Task: estimate the optB88-vdW result for PbSn2SSe2 (space group P-3m1).
Answer: unit-cell volume 168.8 Å³, number of atoms in the cell 6 and volume per atom 28.14 Å³